Computed values

Mg2(BO3)F (Pnma), (110) surface, ending in half a plane of O over B
functional: r2SCAN
E_surf: 1.0 J/m2

glassy Ge–Se (25 at.% Ge and 75 at.% Se)
functional: r2SCAN with HSE06's shift
remark: a learned potential made the glass
refractive index (1550 nm): 2.491

hexagonal CaIn₂Bi₂ (#194)
functional: r2SCAN+rVV10
formation energy per atom: -0.4 eV/atom

Be2TeS (I-42d)
functional: PBEsol, with HSE06's band energies
acoustic phonon contribution to electron resistivity (to the nearest 5%): 15 %
electron transport relaxation time τ_e: 110 fs
electron mobility along the highest-mobility axis (full matrix elements): 650 cm2/V·s
n-type Seebeck coefficient magnitude predicted by that model for 10¹⁸ carriers/cm³: 380 μV K⁻¹
m*_DOS (electrons, HSE06 bands): 0.48 m₀
percentage of hole resistivity due to acoustic phonon scattering (rounded to the nearest 5%): 10 %

tetragonal HgCdS₂ (#122), temperature: 300, grain: 50
functional: Boltzmann equation in PET-MAD, on a structure that the potential relaxed and DFT didn't
mean lattice thermal conductivity κ_L at room temperature (BTE, machine learning potential): 0.62 W/m-K
phonon thermal conductivity in the direction of highest conductivity at room temperature from Boltzmann transport calculations with an ML potential: 0.66 W/m-K
κ_L along the lowest-κ direction at room temperature (MLIP, BTE): 0.60 W/m-K
κ_L anisotropy (max/min) at room temperature from the phonon BTE with an ML potential: 1.10
isotopically pure mean κ_L at room temperature (MLIP, BTE): 0.62 W/m-K
average phonon broadening relative to mode frequency at room temperature from the BTE with a machine-learning force field: 6.47 %

La3Ni3Cu (Cmcm)
functional: r2SCAN
product of resistivity and electron mean free path along the least favourable axis: 24.6 ×10⁻¹⁶ Ω m²

tetragonal TiPd₃Zn₂ (#123)
functional: optB86b-vdW+SOC
calculated band gap E_g: 0.0 eV

SrAs (P-62m), holes
functional: r2SCAN with spin–orbit coupling
remark: The undoped crystal's own electrons and holes change the coefficient by 10 μV/K or more up to 10¹⁸ per cm³ at 300 K, up to 10¹⁹ at 600 K and up to 10²⁰ at 900 K, and the second set's often at heavier doping and lower temperature too. Those values, of which some even have their sign reversed, hang on the gap, and on giving electrons and holes the same relaxation time. r2SCAN usually makes a gap too narrow. HSE06 gives these bands a gap of 0.55 eV
absolute Seebeck coefficient S(T = 900 K) at doping level N = 1e+18 cm⁻³: -164 μV K⁻¹
absolute Seebeck coefficient S(T = 900 K) at doping level N = 1e+19 cm⁻³: -73 μV K⁻¹
absolute Seebeck coefficient S(T = 900 K) at doping level N = 1e+20 cm⁻³: 197 μV K⁻¹
absolute Seebeck coefficient S(T = 900 K) at doping level N = 1e+21 cm⁻³: 85 μV K⁻¹

MnThN3 (Pm-3m)
functional: PBEsol
V/N: 11 Å³ per atom

triclinic C₂₄H₃₀N₄O₆P₂ (#2)
functional: r2SCAN+rVV10
conduction-band density-of-states effective mass: 8.2 m₀
N_c at room temperature: 5.9e+20 cm^-3
energy separation to the next conduction band: 0.38 eV
effective hole mass: 30 m₀
hole density-of-states effective mass: 14 m₀
300 K effective density of valence-band states N_V: 1.3e+21 cm^-3

rhombohedral Na₂SrMnI₆ (#146)
functional: r2SCAN+U+rVV10
basal-plane hole effective mass: 7.4 m₀
m_h* along c: 8.8 m₀

tetragonal TaRh (#123)
functional: OFR2
density of states N(E) averaged over approximately E_F ± 0.2 eV: 0.738 states/eV per atom
average band velocity magnitude at E_F: 6.311 10⁵ m/s

GaAs/MgS on MgS(110)
functional: HSE06 with spin–orbit coupling
remark: this method failed a lab check: barrier for electrons
conduction band lineup (MgS measured from GaAs): 0.533 eV

monoclinic SmP₅O₁₄ (#14)
functional: r2SCAN shifted to the HSE06 gap
remark: 4f levels left out
threshold energy for direct absorption of 1 per micrometer: 8.21 eV
calculated absorption onset relative to the band gap: 0.67 eV
threshold energy for direct absorption of 10 per micrometer: 8.68 eV
optical absorption coefficient for vertical transitions at a wavelength of 589 nm: 0.00 per μm
theoretical maximum power conversion efficiency of a 0.5 μm thick solar cell from direct absorption: 0.0 %

cuspidine-type Sr₄Si₂O₇F₂
functional: r2SCAN
conduction-band density-of-states effective mass: 0.51 m₀
N_c at room temperature: 9.2e+18 cm^-3
energy separation to the next conduction band: 0.96 eV
effective hole mass: 23 m₀
hole density-of-states effective mass: 13 m₀
300 K effective density of valence-band states N_V: 1.1e+21 cm^-3

rhombohedral Ba₃Ir₂O₉ (#167)
functional: r2SCAN
formation energy per atom: -1.9 eV/atom

orthorhombic AlInO₂Cl₂ (#25)
functional: r2SCAN+D3(BJ)
crystallographic density D_x: 3.974 g/cc
average nearest-neighbour interatomic distance: 2.133 angstrom
mean In–neighbor distance (6 nearest neighbors): 2.258 angstrom
mean Al–neighbor distance (6 nearest neighbors): 2.102 angstrom

trigonal Ba₃Mg₂Cu₂P₄ (#164)
functional: LDA
remark: doubtful: it includes the strain energy of another functional's geometry
formation energy per atom: -0.8 eV/atom

Hf2TaRu5Si2 (P4/mbm)
functional: r2SCAN
average interband ε₂ between 800 and 2500 nm: 11

monoclinic vanadyl arsenate (VO(AsO₄)) (#9)
functional: r2SCAN
m* of holes at 6° from the a-axis: 2.6 m₀
hole mass along the b-axis: 3.9 m₀
hole effective mass at 6 degrees from the direction perpendicular to the ab plane: 4.1 m₀

monoclinic ZnSiP (#12)
functional: r2SCAN
ratio of bulk modulus to shear modulus: 1.77
speed of longitudinal sound waves: 5.82 km s⁻¹
shear wave velocity: 3.30 km s⁻¹
mean sound velocity v_m: 3.67 km s⁻¹
characteristic Debye temperature Θ: 409 K
minimal lattice thermal conductivity (k_min): 0.97 W/m-K

orthorhombic Mo₃Al₂Si₄ (#21)
functional: r2SCAN
V/N: 14 Å³ per atom

tetragonal La₂Rh₃PtGe₄ (#115)
functional: r2SCAN
reflectance at 450 nm: 43 %
reflectance at 550 nm: 42 %
reflectance at 633 nm: 49 %
reflectance at 650 nm: 51 %

Mg2Al2S5 (P-3m1)
functional: r2SCAN
r2SCAN-calculated ε_inf: 4.46

orthorhombic Ca₄Pd₃Si (#25)
functional: r2SCAN
EFG V_zz (Si): 0.90 ×10²¹ V/m²
Si quadrupolar asymmetry parameter η_Q: 0.78

orthorhombic Ca₃Zn₂ (#71)
functional: r2SCAN
EFG V_zz (Zn): 2.51 ×10²¹ V/m²
Zn quadrupolar asymmetry parameter η_Q: 0.53
size of the Zn NMR quadrupolar coupling C_Q: 7.41 MHz
highest-frequency Zn NQR line: 2.12 MHz

tetragonal NaGdO₂ (#141), (100) surface plane, outermost layer NaGdO₂, subsurface NaGdO₂, from the bulk band edges
functional: HSE06
surface ionization potential (IP): 5.3 eV

monoclinic lithium chromium pyrophosphate (LiCrP₂O₇) (#4)
functional: r2SCAN+U
magnetic moment at the Cr site: 2.43 μ_B

cubic YScZnIn (#216), (110) surface plane, film thickness 10.0 Å
functional: r2SCAN+rVV10
density of states N(E) averaged over approximately E_F ± 0.2 eV: 0.854 states/eV per atom

rhombohedral PdGe₂Te₄ (#166)
functional: r2SCAN+rVV10
formation energy per atom: -0.2 eV/atom

monoclinic C₂₂H₁₈Cl₄O₄ (#12)
functional: r2SCAN+rVV10
energy above the ground-state hull: 230 meV per atom
cohesive energy (E_coh): 4.97 eV/atom
crystallographic density D_x: 1.64 g/cc

Sr4Hf3TiO12 (P-1)
functional: r2SCAN
bandgap pressure coefficient α_P: 22.7 meV/GPa
calculated band-gap deformation potential dE_g/d ln V: -3.86 eV
bulk modulus B: 170 GPa